CaNi3B (Pm-3m, No. 221) by r²SCAN → volume 13 Å³ per atom